## tetragonal BaCu2Sb2 (#139)
r2SCAN+rVV10 results
E_form: -0.52 eV atom⁻¹

## BaHfSe3 (R-3c)
r2SCAN+rVV10 results
E_form: -1.89 eV atom⁻¹

## rhombohedral AgBiHgI6 (#146)
r2SCAN+rVV10 results
E_form: -0.39 eV atom⁻¹

## trigonal Na4NbS2F3 (#156)
HSE06+D3 results
E_form: -2.33 eV atom⁻¹

## hexagonal SrPt3In2 (#191)
DFT-r2SCAN results
E_form: -0.76 eV atom⁻¹

## Ag3Pd (Pm-3m)
DFT-PBE results
E_form: -0.06 eV atom⁻¹

## cubic IrBe3 (#221)
DFT-r2SCAN results
E_form: -0.37 eV atom⁻¹

## hexagonal KZnAs (#194)
DFT-PBEsol results
E_form: -0.45 eV atom⁻¹

## trigonal AlWCAs (#156)
DFT-r2SCAN results
E_form: 0.27 eV atom⁻¹

## cubic KCu3Se3 (#223)
DFT-PBEsol results
E_form: -0.40 eV atom⁻¹

## monoclinic BaCu2O3 (#15)
DFT-r2SCAN results
E_form: -1.47 eV atom⁻¹

## tetragonal Tl4SiO4 (#86)
DFT-r2SCAN results
E_form: -1.47 eV atom⁻¹